Compound  Space group  Functional  Remark  Result
Sr2PbO4-type Cd2O4Sn  -  RPBE  -  unit cell volume (Z = 2) 191.0 Å³; volume per atom 13.64 Å³
Be2CdMgS4  C222_1  r2SCAN  -  unit-cell volume 617.9 Å³; number of formula units Z 4
Fe3InSn2  P6/mmm  WC  not the ground state  unit cell volume (Z = 1) 105.8 Å³
K2O7PbTa2  I4/mmm  PBEsol  -  unit cell volume 345.9 Å³; number of atoms in the cell 24; volume per atom 14.41 Å³
L10 FePt  P4/mmm  r2SCAN-L  -  cell volume V 28.07 Å³; number of atoms in the cell 2
LaNi4Pb  Cmmm  PBEsol  -  unit cell volume 192.2 Å³; number of formula units Z 2
Cu2Te3Ti  Pmmn  r2SCANh  -  unit cell volume 328.3 Å³; number of atoms in the cell 12
CsF6ScTl2  I4/m  PBEsol  -  unit-cell volume (Z = 2) 395.5 Å³
BiPbPt2  P-6m2  r2SCAN  -  cell volume V (4 atoms) 90.88 Å³
GeScSe3Tl  P2_1/m  r2SCAN+rVV10  -  unit-cell volume 319.4 Å³; number of atoms in the cell 12; volume per atom 26.62 Å³
AgIn2ZnZr2  P-6m2  r2SCAN  -  cell volume V (Z = 1) 120.2 Å³
B2CaO6Sr2  C2/c  r2SCAN  -  unit cell volume (Z = 4) 570.2 Å³; volume per atom 12.96 Å³